DFT results

| Compound | Space group | Theory | Remark | Result |
|---|---|---|---|---|
| Co1 Fe2 Pt1 | #47 | DFT (PBEsol) | - | cell volume 48.66 Å³; number of atoms in the cell 4 |
| Ba1 Na1 P1 | #189 | DFT (r2SCAN) | - | conventional cell volume (Z = 3) 256.3 Å³ |
| Cd2 S1 Te1 | #160 | HSE06+D3 | - | volume of the unit cell (hexagonal axes) 345.0 Å³; number of atoms in the cell 12 |
| Ba1 Na2 S2 | #164 | DFT (LDA) | - | unit cell volume (Z = 1) 127.0 Å³ |
| As6 K3 P1 | #76 | r2SCAN+rVV10 | - | cell volume (Z = 4) 1221 Å³; volume per atom 30.52 Å³ |
| B1 N1 | #42 | r2SCAN+rVV10 | - | unit cell volume (8 atoms) 71.30 Å³ |
| F6 Nb1 V1 | #225 | DFT (r2SCAN) | not the ground state | unit cell volume (Z = 4) 521.1 Å³ |
| Ga3 In1 N3 Sb1 | #156 | PET-OMAD-S (machine-learned potential) | - | unit cell volume 127.8 Å³; number of atoms in the cell 8 |
| C₂₂H₁₀N₈PtS₈ | #2 | r2SCAN+rVV10 | - | conventional cell volume 646.3 Å³; number of atoms in the cell 49; volume per atom 13.19 Å³ |
| R8 Si | - | revPBE | - | cell volume (hexagonal axes, 24 atoms) 442.2 Å³ |
| Ni7 Zn1 | #225 | MACE-MPA-0 (machine-learned potential) | - | unit-cell volume 356.7 Å³; number of formula units Z 4 |
| Ba2 O6 Sb1 Tl1 | #12 | DFT (r2SCAN) | - | unit-cell volume (20 atoms) 298.8 Å³; volume per atom 14.94 Å³ |